Calculated properties

formula; symmetry; functional; result
ScPd4Ag3; I4/mmm; DFT (r2SCAN); "interband ε2 (3 eV) 16; interband ε2 (5 eV) 5.2"
La3Pd2Si3; Cmcm; DFT (r2SCAN); "interband ε2 (3 eV) 11; interband ε2 (5 eV) 8.6"
Hf3ZrN; Pm-3m; DFT (r2SCAN); "interband ε2 (0.5 eV) 40; interband ε2 (0.75 eV) 30; interband ε2 (1 eV) 25; interband ε2 (1.25 eV) 29; interband ε2 (1.5 eV) 30; interband ε2 (2 eV) 19"
Pd5Pt6In; Immm; DFT (r2SCAN); "interband ε2 (3 eV) 11; interband ε2 (5 eV) 4.5"